Simulation summary

At the r²SCAN+rVV10 level, RbKPdO2 in Imm2, orthorhombic shows a total magnetic moment of 0.00 μB per formula unit.
According to r²SCAN+U, MnVO3(PO4) in P1, triclinic has a net moment of 0.00 μB per formula unit.
At the DFT-r2SCAN level, FeO in P42/mmc, tetragonal (remark: not the ground state; doubtful: the cell isn't fully relaxed) shows a net moment per formula unit of 3.87 μB.
At the r²SCANh level, ThNH in R-3m shows a net magnetic moment of 0.00 μB/formula unit.
At the DFT-PBEsol level, Mn3GaN in Pm-3m, cubic shows a net moment per formula unit of 2.92 μB.
According to DFT-HSE06, CaCl2 in Pbcn has a magnetic moment of 0.00 μB/formula unit.
According to r²SCAN+rVV10, LaPtAl4Ge2 in R-3m, rhombohedral has a total magnetic moment of 0.00 μB per formula unit.
According to rVV10, Fe2MnPt3Ni2 in Pmmm, orthorhombic (remark: not the ground state) has a total spin moment per formula unit of 11.16 μB.
At the DFT-r2SCAN level, KGdGeS4 in P21, monoclinic shows a total spin moment per formula unit of 0.00 μB.
At the DFT-r2SCAN level, Ba2YbIrO6 in Fm-3m, cubic shows a total spin moment of 3.0 μB/formula unit.
According to r²SCAN+rVV10, PaGeSe in I4/mmm, tetragonal (remark: the magnetic order is undecided) has a net moment of 0.27 μB per formula unit.
At the PBE+U level, AgNi2BiO4 in C2/m, monoclinic (remark: another spin order may be lower) shows a magnetic moment of 2.0 μB per formula unit.